Simulation summary

r2SCAN predicts that AsMg₅Rh₆ (Immm) has an elastic constant (C44) of 86.7 GPa, an elastic constant (C55) of 74.0 GPa and an elastic constant (C66) of 77.8 GPa. r2SCAN predicts that CuNi₃ (Pmmn) has an elastic constant (C11) of 369 GPa, an elastic constant (C12) of 121 GPa, an elastic constant (C13) of 118 GPa, an elastic constant (C22) of 340 GPa, an elastic constant (C23) of 159 GPa and an elastic constant (C33) of 338 GPa. r2SCAN+rVV10 gives BaMnSe2 (P21/c) an elastic constant (C44) of 20.6 GPa, an elastic constant (C55) of 17.7 GPa, an elastic constant (C66) of 25.4 GPa, an elastic constant (C15) of 1.0 GPa, an elastic constant (C25) of -4.4 GPa and an elastic constant (C35) of -0.4 GPa. r2SCAN predicts that Ca₃Ga₂ (C2/c) has an elastic constant (C11) of 63.1 GPa, an elastic constant (C12) of 22.4 GPa, an elastic constant (C13) of 25.3 GPa, an elastic constant (C22) of 49.9 GPa, an elastic constant (C23) of 23.7 GPa and an elastic constant (C33) of 70.5 GPa. r2SCAN+rVV10 gives Bi₂La₄SeTe (P2/m) an elastic constant (C44) of 51.1 GPa, an elastic constant (C55) of 50.4 GPa, an elastic constant (C66) of 34.7 GPa, an elastic constant (C15) of -23.7 GPa, an elastic constant (C25) of 22.4 GPa and an elastic constant (C35) of 0.0 GPa. r2SCAN predicts that BaMg2Rh (Cmcm) has an elastic constant (C44) of 18.4 GPa, an elastic constant (C55) of 29.3 GPa and an elastic constant (C66) of 19.9 GPa. r2SCAN gives ScSi₂ (I4₁/amd) an elastic constant (C11) of 206 GPa, an elastic constant (C12) of 74.1 GPa, an elastic constant (C13) of 57.1 GPa, an elastic constant (C33) of 103 GPa, an elastic constant (C44) of 86.0 GPa and an elastic constant (C66) of 109 GPa. r2SCAN predicts that TiPt6Zn5 (C2/m) has an elastic constant (C46) of 12.6 GPa. r2SCAN+rVV10 gives La₆P₂S₃Si (C2/m) an elastic constant (C44) of 75.3 GPa, an elastic constant (C55) of 37.0 GPa, an elastic constant (C66) of 33.9 GPa, an elastic constant (C15) of 20.5 GPa, an elastic constant (C25) of -9.6 GPa and an elastic constant (C35) of -6.8 GPa. r2SCAN predicts that PdPt₆Zn (P4/mmm) has an elastic constant (C11) of 306 GPa, an elastic constant (C12) of 213 GPa, an elastic constant (C13) of 209 GPa, an elastic constant (C33) of 313 GPa, an elastic constant (C44) of 87.2 GPa and an elastic constant (C66) of 98.3 GPa. r2SCAN+rVV10 gives AgAlSnTe₄ (I4̄) an elastic constant (C11) of 42.6 GPa, an elastic constant (C12) of 19.4 GPa, an elastic constant (C13) of 26.7 GPa, an elastic constant (C33) of 44.5 GPa, an elastic constant (C44) of 22.8 GPa and an elastic constant (C66) of 18.8 GPa. r2SCAN gives AgCuS₃Ti (P2₁/m) an elastic constant (C46) of 10.0 GPa. r2SCAN+rVV10 gives CuLa₄Te₃ (Cmmm) an elastic constant (C44) of 14.4 GPa, an elastic constant (C55) of 51.8 GPa and an elastic constant (C66) of 16.9 GPa. r2SCAN+rVV10 predicts that C₁₈H₂₀Li₂O₁₂ (P1̄) has an elastic constant (C44) of 7.7 GPa, an elastic constant (C55) of 17.3 GPa, an elastic constant (C66) of 13.2 GPa, an elastic constant (C14) of 3.4 GPa, an elastic constant (C15) of 9.9 GPa and an elastic constant (C16) of -13.1 GPa. r2SCAN gives Fe₈HfNb₃ (P3m1) an elastic constant (C11) of 309 GPa, an elastic constant (C12) of 106 GPa, an elastic constant (C13) of 89.7 GPa, an elastic constant (C33) of 312 GPa, an elastic constant (C44) of 76.7 GPa and an elastic constant (C14) of 1.0 GPa. r2SCAN+rVV10 predicts that CsDyTe₃Zn (Cmcm) has an elastic constant (C11) of 56.1 GPa, an elastic constant (C12) of 13.7 GPa, an elastic constant (C13) of 8.9 GPa, an elastic constant (C22) of 28.5 GPa, an elastic constant (C23) of 10.8 GPa and an elastic constant (C33) of 69.9 GPa. r2SCAN+rVV10 predicts that Ag₂As₂BaSr (P3̄m1) has an elastic constant (C11) of 129 GPa, an elastic constant (C12) of 42.1 GPa, an elastic constant (C13) of 28.3 GPa, an elastic constant (C33) of 71.8 GPa, an elastic constant (C44) of 32.3 GPa and an elastic constant (C14) of 4.8 GPa. r2SCAN predicts that Ba2Sn2Ge (C2/m) has an elastic constant (C55) of 15.6 GPa, an elastic constant (C15) of 3.5 GPa and an elastic constant (C35) of -4.7 GPa. r2SCAN gives CaSrZn₄ (Imm2) an elastic constant (C11) of 98.5 GPa, an elastic constant (C12) of 17.7 GPa, an elastic constant (C13) of 34.5 GPa, an elastic constant (C22) of 79.9 GPa, an elastic constant (C23) of 28.3 GPa and an elastic constant (C33) of 62.8 GPa. r2SCAN+rVV10 and r2SCAN predicts that O₁₇Pb₁₅Ti (Pmm2) has an elastic constant (C11) of 86.5 GPa, an elastic constant (C12) of 74.2 GPa, an elastic constant (C13) of 22.8 GPa, an elastic constant (C22) of 88.0 GPa, an elastic constant (C23) of 24.0 GPa and an elastic constant (C33) of 29.8 GPa. r2SCAN+rVV10 gives C15 Bi₂Cs an elastic constant (C11) of 52.3 GPa, an elastic constant (C12) of 22.7 GPa and an elastic constant (C44) of 10.4 GPa. As measured, SeZn (F-43m) has a C11 of 81 GPa (298 K), a C12 of 48.8 GPa (298 K) and a C44 of 39.2 GPa (zinc blende). r2SCAN predicts that SeZn has an elastic constant (C11) of 90.1 GPa, an elastic constant (C12) of 52.7 GPa and an elastic constant (C44) of 41.4 GPa. r2SCAN predicts that SrPdF6 (R-3) has an elastic constant (C11) of 30.2 GPa, an elastic constant (C12) of 9.0 GPa, an elastic constant (C13) of 15.5 GPa, an elastic constant (C33) of 41.6 GPa, an elastic constant (C44) of 21.2 GPa and an elastic constant (C14) of -7.3 GPa. r2SCAN gives GaGeY₂ (P2₁/m) an elastic constant (C46) of 12.8 GPa.